Calculated properties

ZrNb2 (Fd-3m) / WC / unit cell volume (Z = 8) 470.8 Å³ / volume per atom 19.62 Å³
W2Al3 (P4/m) / MS-B86bl / unit cell volume 152.0 Å³ / number of atoms in the cell 10
CuCdMn2O6 (C2/m) / r2SCAN+U / unit cell volume (Z = 2) 238.8 Å³ / volume per atom 11.94 Å³
C54 TiSi2 (Fddd) / RPBE / unit cell volume 346.6 Å³ / number of formula units Z 8
Ba2Ni5Ge4 (C2/m) / PET-OMat-S (machine-learned potential) / unit cell volume (Z = 2) 427.4 Å³
W3TaS2Se6 (Pm) / PBE+D3(BJ) / unit cell volume 235.1 Å³ / number of formula units Z 1
BeZnSeTe (R3m) / DFT (LDA) / unit cell volume (hexagonal axes) 256.9 Å³ / number of atoms in the cell 12
K2WAgI6 (Fm-3m) / PET-MAD-S 1.6 (machine-learned potential) / unit cell volume (Z = 4) 1516 Å³
MgBe2P2 (P-3m1) / DFT-PBEsol / unit cell volume (5 atoms) 70.39 Å³
MgIrPt6 (Fm-3m) / DFT (r2SCAN) / unit cell volume 480.3 Å³ / number of atoms in the cell 32
Cu2ZnCdGa2S6 (P1) / hybrid DFT (HSE06) / unit cell volume (12 atoms) 241.8 Å³
chalcopyrite MgSnAs2 (I-42d) / hybrid DFT (HSE06) / unit cell volume 441.1 Å³ / number of formula units Z 4
MgMoO4 (P-1) / DFT (r2SCAN) / unit cell volume 130.8 Å³ / number of atoms in the cell 12 / volume per atom 10.90 Å³
TaNbSb2O10 (Pm) / DFT-PBEsol / unit cell volume (14 atoms) 192.0 Å³ / volume per atom 13.71 Å³
Ti (Fm-3m) / GFN1-xTB (tight binding) / unit cell volume (4 atoms) 73.47 Å³ / volume per atom 18.37 Å³
TiIrCoPt (F-43m) / DFT (r2SCAN) / unit cell volume (16 atoms) 230.8 Å³